compound & symmetry & case & functional & result \\
\hline
In1 Mo1 O4 & Cmmm & (111) surface, terminated by O over O and InMo, from the bulk band edges & HSE06 & surface electron affinity 4.15 eV \\
F3 O1 W1 & Cmcm & ultrathin sheet, 2 layers thick & r2SCAN+rVV10 & calculated band gap 0.00 eV \\
F-43m ScAuSn(100) on Pnnm OsAs2(101) & - & - & r2SCAN+rVV10 & work of separation 2.15 J/m²; shortest distance across 2.57 Å; interface dipole -1.02 eV \\
Pt5 Rh4 Zn1 & P4/mmm & - & r2SCAN & states at the Fermi level 1.25 per eV per atom \\